Calculated properties

Formula	Symmetry	System	Theory	Remark	Result
AlV3O9	C2/c	V vacancy, site 8f at 0.12 0.1 0.18	r²SCAN with HSE06 band edges	further charges may be stable	zero-phonon transition energy for electron capture by the q = 0 defect 2.22 eV; E_rel (e⁻ capture at q = 0) 0.68 eV; avg. phonon energy (e⁻ capture at q = 0) 90 meV; classical energy barrier to non-radiative electron capture by the defect in charge state 0 0.87 eV; PL peak position for radiative electron capture by the 0 charge state 1.54 eV; emission linewidth at 300 K for electron capture by the 0 charge state 0.60 eV
rhombohedral indium gallium zinc oxide (ZnInGaO₄)	R3m, no. 160	As_{O}, Wyck. 3a, frac. coords. 0 0 0.36	HSE06	further charges may be stable	zero-phonon line for hole capture in charge state -1 2.50 eV; relaxation energy E_rel (hole capture, initial charge -1) 0.70 eV; mean phonon energy of the q → q + 1 hole-capture transition with q = -1 51 meV; HR factor S, lower limit (h⁺ capture, charge state -1) 13.6; ΔEb (classical, nonradiative hole capture, q = -1) 1.15 eV; emission peak energy for radiative hole capture in charge state -1 1.80 eV
Ca2MgO3	P-3m1	N on O's site, site 2d at 1/3 2/3 0.85	r²SCAN with HSE06 band edges	-	zero-phonon transition energy for electron capture by the q = 0 defect 3.24 eV; E_rel (e⁻ capture at q = 0) 1.10 eV; avg. phonon energy (e⁻ capture at q = 0) 59 meV; lower bound on the Huang–Rhys factor S for electron capture in charge state 0 18.6; classical energy barrier to non-radiative electron capture by the defect in charge state 0 1.04 eV; PL peak position for radiative electron capture by the 0 charge state 2.14 eV
tetragonal barium titanium oxide	P4mm, no. 99	V_{Ti}	r²SCAN with HSE06 band edges	By its imaginary polar vibration the perfect crystal would distort at 0 K, and these numbers are for the undistorted form	zero-phonon transition energy for electron capture by the q = +1 defect 2.29 eV; E_rel (e⁻ capture at q = +1) 1.15 eV; avg. phonon energy (e⁻ capture at q = +1) 95 meV; classical energy barrier to non-radiative electron capture by the defect in charge state +1 0.29 eV; PL peak position for radiative electron capture by the +1 charge state 1.15 eV
orthorhombic barium yttrium oxide (BaY₂O₄)	Pnma, no. 62	V_{O}, 4c lattice site at (0.07, 0.25, 0.57) in reduced coordinates	r²SCAN with HSE06 band edges	further charges may be stable	zero-phonon line for hole capture in charge state +1 3.07 eV; mean phonon energy of the q → q + 1 hole-capture transition with q = +1 46 meV; emission peak energy for radiative hole capture in charge state +1 2.09 eV
tetragonal AgCuCdSiS₄	I-4, no. 82	P_{Si}	r²SCAN with HSE06 band edges	further charges may be stable	zero-phonon line for hole capture in charge state -1 1.87 eV; relaxation energy E_rel (hole capture, initial charge -1) 0.52 eV; mean phonon energy of the q → q + 1 hole-capture transition with q = -1 31 meV; ΔEb (classical, nonradiative hole capture, q = -1) 0.88 eV; emission peak energy for radiative hole capture in charge state -1 1.35 eV; photoluminescence linewidth at 300 K for recombination of a valence-band hole with the defect in charge state -1 0.41 eV
α-YSF	P4/nmm	Y vacancy	r²SCAN with HSE06 band edges	further charges may be stable	zero-phonon transition energy for electron capture by the q = -2 defect 1.10 eV; E_rel (e⁻ capture at q = -2) 0.61 eV; avg. phonon energy (e⁻ capture at q = -2) 34 meV; lower bound on the Huang–Rhys factor S for electron capture in charge state -2 17.8; classical energy barrier to non-radiative electron capture by the defect in charge state -2 0.10 eV; PL peak position for radiative electron capture by the -2 charge state 0.49 eV
monoclinic YBS₃O₁₂	C2/c, no. 15	Ge_{B}	r²SCAN with HSE06 band edges	-	zero-phonon transition energy for electron capture by the q = +1 defect 3.85 eV; E_rel (e⁻ capture at q = +1) 2.87 eV
orthorhombic Zn₃BeO₄ (zinc beryllium oxide)	Pmn2₁, no. 31	N_{O}, site 4b, x/a = 0.22, y/b = 0.68, z/c = 0.6	r²SCAN with HSE06 band edges	-	zero-phonon line for hole capture in charge state -1 1.84 eV; relaxation energy E_rel (hole capture, initial charge -1) 0.61 eV; mean phonon energy of the q → q + 1 hole-capture transition with q = -1 58 meV; HR factor S, lower limit (h⁺ capture, charge state -1) 10.6; ΔEb (classical, nonradiative hole capture, q = -1) 0.61 eV; emission peak energy for radiative hole capture in charge state -1 1.22 eV
ferroelectric orthorhombic hafnium dioxide	-	As_{O}, Wyck. 4a, frac. coords. 0.13 0.43 0.36	r²SCAN with HSE06 band edges	further charges may be stable	zero-phonon line for hole capture in charge state -1 3.41 eV; emission peak energy for radiative hole capture in charge state -1 2.48 eV
orthorhombic BeGeN₂	Pna2₁, no. 33	O_{N}, Wyck. 4a, frac. coords. 0.07 0.12 0.37	r²SCAN with HSE06 band edges	-	zero-phonon line for hole capture in charge state -1 3.31 eV; relaxation energy E_rel (hole capture, initial charge -1) 1.31 eV; mean phonon energy of the q → q + 1 hole-capture transition with q = -1 57 meV; HR factor S, lower limit (h⁺ capture, charge state -1) 22.8; ΔEb (classical, nonradiative hole capture, q = -1) 0.77 eV; emission peak energy for radiative hole capture in charge state -1 2.01 eV
monoclinic YIn₃S₆ (yttrium indium sulfide)	P2₁/m, no. 11	Mg_{Y}	r²SCAN with HSE06 band edges	-	zero-phonon transition energy for electron capture by the q = 0 defect 1.39 eV; E_rel (e⁻ capture at q = 0) 0.63 eV; avg. phonon energy (e⁻ capture at q = 0) 25 meV; lower bound on the Huang–Rhys factor S for electron capture in charge state 0 25.5; classical energy barrier to non-radiative electron capture by the defect in charge state 0 0.23 eV; PL peak position for radiative electron capture by the 0 charge state 0.76 eV